Ta2WGeSi4 (Pmm2) by PBE → volume of the unit cell (8 atoms) 125.9 Å³
NiW3B4 (Cm) by r2SCAN → volume of the unit cell 159.9 Å³, number of formula units Z 2, volume per atom 9.992 Å³
LaSiGeTaO8 (I-4m2) by LDA → volume of the unit cell (24 atoms) 288.3 Å³
InGeSe3 (P-31m) by r2SCAN+rVV10 → volume of the unit cell 256.1 Å³, number of formula units Z 2, volume per atom 25.61 Å³
Y2Zr7O2N8 (R-3m) by r2SCAN → volume of the unit cell (hexagonal axes, Z = 3) 725.6 Å³, volume per atom 12.73 Å³
TiTa3CoOs3Sb4 (R3m) by r2SCAN → volume of the unit cell (hexagonal axes) 688.0 Å³, number of atoms in the cell 36
fcc molybdenum by PET-MAD-S 1.6 (machine-learned potential) → volume of the unit cell (4 atoms) 63.85 Å³
La2AlInO2 (P4mm) by r2SCAN → volume of the unit cell 139.1 Å³, number of formula units Z 1
In (indium) (P63/mmc) by MACE-MPA-0 (machine-learned potential) → volume of the unit cell 109.2 Å³, number of atoms in the cell 4, volume per atom 27.31 Å³
PbBi2O6 (P-31m) by r2SCAN → volume of the unit cell 144.7 Å³, number of atoms in the cell 9
Ni2CuAl4 (I4/mmm) by PET-OMat-S (machine-learned potential) → volume of the unit cell 190.7 Å³, number of formula units Z 2
Rh3Si2Te4 (Pbca) by r2SCAN+rVV10 → volume of the unit cell 726.8 Å³, number of formula units Z 4
Cu3SbS2 (C2/m) by r2SCAN → volume of the unit cell (Z = 4) 446.9 Å³, volume per atom 18.62 Å³
C7H4BrNO (P21) by r2SCAN+D3(BJ) → volume of the unit cell (Z = 2) 320.8 Å³
K2Hg3F8 (C2/m) by r2SCAN → volume of the unit cell 501.8 Å³, number of atoms in the cell 26
La2NiCuAs2 (P-6m2) by AM05 → volume of the unit cell (Z = 1) 122.4 Å³